Simulation summary

C15 LuRh2 in Fd-3m by DFT-HSE06 -> volume of the conventional unit cell (24 atoms) 406.6 Å³
monoclinic LaY2Al3O9 in Cm by MACE-MPA-0 (machine-learned potential) -> volume of the conventional unit cell 378.9 Å³, number of atoms in the cell 30, volume per atom 12.63 Å³
Tl2TiS3 in P21/m by r2SCAN+rVV10 -> volume of the conventional unit cell (Z = 2) 278.8 Å³
YAgTe2 in P212121 by DFT (LDA) -> volume of the conventional unit cell (Z = 4) 441.8 Å³
Ge (germanium) by DFT-PBE -> volume of the conventional unit cell (8 atoms) 192.0 Å³
orthorhombic W4RuIr3 in Fmm2 by PET-OMAD-S (machine-learned potential) -> volume of the conventional unit cell (Z = 4) 469.3 Å³, volume per atom 14.67 Å³
NiSi in Fm-3m by GFN1-xTB (tight binding) -> volume of the conventional unit cell 116.0 Å³, number of formula units Z 4
Zr4Cd in I4/mmm by MACE-MPA-0 (machine-learned potential) -> volume of the conventional unit cell 227.8 Å³, number of atoms in the cell 10, volume per atom 22.78 Å³
Ta3NbW2Pt2 in Pmm2 by HSE12s -> volume of the conventional unit cell 133.4 Å³, number of formula units Z 1
hexagonal WFe3B2 in P6/mmm by DFT-PBE -> volume of the conventional unit cell 58.38 Å³, number of formula units Z 1
tetragonal LaAlGa2S6 in P4/mmm by DFT-PBEsol -> volume of the conventional unit cell (10 atoms) 209.4 Å³
trigonal FrCsNaSb in P-3m1 by PET-MAD-S 1.6+D3(BJ) (machine-learned potential) -> volume of the conventional unit cell (Z = 2) 362.7 Å³
hexagonal Ca2Co3O8 in P63mc by r2SCAN+U -> volume of the conventional unit cell (Z = 2) 300.6 Å³
triclinic C18H32CuN2O8P2 in P-1 by r2SCAN+rVV10 -> volume of the conventional unit cell 545.6 Å³, number of formula units Z 1
rhombohedral ScTe2Sb3Se in R3m by PET-OMat-S (machine-learned potential) (remark: doubtful: it relaxed to a cell whose proportions differ from the given one's by over 8%) -> volume of the conventional unit cell (hexagonal axes) 612.6 Å³, number of formula units Z 3
orthorhombic Sn3Ge5 in Ama2 by DFT-r2SCAN -> volume of the conventional unit cell 871.7 Å³, number of formula units Z 4
K2Ni3Te4 in Fmmm by DFT-r2SCAN -> volume of the conventional unit cell 1012 Å³, number of atoms in the cell 36
CsBe4As3 in P4/mmm by r2SCAN+D4 -> volume of the conventional unit cell 149.3 Å³, number of formula units Z 1, volume per atom 18.66 Å³
monoclinic K2Tl3GaI6 in C2/m by r2SCAN+rVV10 -> volume of the conventional unit cell 987.6 Å³, number of formula units Z 2
cubic VCu3 in Fm-3m by SOGGA11 -> volume of the conventional unit cell 210.8 Å³, number of formula units Z 4, volume per atom 13.18 Å³
orthorhombic Nb3BC3 in Imm2 by BEEF-vdW -> volume of the conventional unit cell (14 atoms) 148.8 Å³
HgSnF6 in R-3 by DFT-HSE06 -> volume of the conventional unit cell (hexagonal axes) 414.3 Å³, number of atoms in the cell 24
Ge2Sb2S5 in Cm by MACE-MPA-0 (machine-learned potential) -> volume of the conventional unit cell (Z = 2) 454.7 Å³
orthorhombic ZrPtSi2 in Pmc21 by DFT-PBEsol -> volume of the conventional unit cell 129.6 Å³, number of atoms in the cell 8, volume per atom 16.20 Å³
trigonal Li2MgAg3 in P-3m1 by DFT-PBE -> volume of the conventional unit cell 101.8 Å³, number of formula units Z 1, volume per atom 16.96 Å³
Cu4TiS4 in I-42m by DFT-r2SCAN -> volume of the conventional unit cell 309.2 Å³, number of atoms in the cell 18
orthorhombic Y4Sb3Te in Pmm2 by DFT-r2SCAN -> volume of the conventional unit cell 245.2 Å³, number of atoms in the cell 8
tetragonal FePt2Ni in P4/mmm by DFT-r2SCAN -> volume of the conventional unit cell 54.12 Å³, number of atoms in the cell 4
monoclinic Sr2InIO6 in C2/m by DFT-r2SCAN -> volume of the conventional unit cell (Z = 2) 285.4 Å³
rhombohedral PbSc2TiO6 in R32 by DFT-r2SCAN -> volume of the conventional unit cell (hexagonal axes, Z = 3) 384.5 Å³, volume per atom 12.82 Å³
orthorhombic ReNbB2 in Amm2 by DFT-HSE06 -> volume of the conventional unit cell (Z = 2) 83.66 Å³, volume per atom 10.46 Å³
orthorhombic FeWO3F2 in Cmcm by PBE+U -> volume of the conventional unit cell (Z = 4) 385.0 Å³